{"formula": "Sm (adiabatic, 293 K)", "source": "experimental", "bulk modulus [GPa]": 38}
{"formula": "Na2CsC60 (cubic, 300 K)", "source": "experimental", "bulk modulus [GPa]": 21}